Calculated properties

[r²SCAN] CaCuSi [#194]: relative change in magnetic moment per unit volumetric strain, (dM/M)/(dV/V) = -10.4, bulk modulus under hydrostatic loading = 63.1 GPa
[r²SCAN] ScFe2BP [#107]: relative change in magnetic moment per unit volumetric strain, (dM/M)/(dV/V) = 1.19, bulk modulus under hydrostatic loading = 156 GPa
[r²SCAN] La4Mg3Co2 [#10]: relative change in magnetic moment per unit volumetric strain, (dM/M)/(dV/V) = 1.34, bulk modulus under hydrostatic loading = 35.3 GPa
[r²SCAN] CrFe2SnC [#12]: relative change in magnetic moment per unit volumetric strain, (dM/M)/(dV/V) = 1.40, bulk modulus under hydrostatic loading = 125 GPa
[r²SCAN] NiCu [Pnma]: relative change in magnetic moment per unit volumetric strain, (dM/M)/(dV/V) = 3.37, bulk modulus under hydrostatic loading = 184 GPa
[r²SCAN] Ru2TaGe [I4/mmm]: relative change in magnetic moment per unit volumetric strain, (dM/M)/(dV/V) = 1.08, bulk modulus under hydrostatic loading = 251 GPa
[r²SCAN] RhPd8 [#139]: relative change in magnetic moment per unit volumetric strain, (dM/M)/(dV/V) = 0.33, bulk modulus under hydrostatic loading = 189 GPa
[r²SCAN] AlCr2Se4 [#227]: relative change in magnetic moment per unit volumetric strain, (dM/M)/(dV/V) = 0.39, bulk modulus under hydrostatic loading = 76.4 GPa